Simulation summary

Compound & Symmetry & Case & Functional & ⟨δ⟩ relative to Ru metal [mm/s] \\
\hline
V₃MoRu₂ & Cmmm, No. 65 & Mössbauer hyperfine parameters of 99Ru & r²SCAN & 0.08 \\
Zr₃Ru₄Al & Pmmm, No. 47 & Mössbauer hyperfine parameters of 99Ru & r²SCAN & -0.18 \\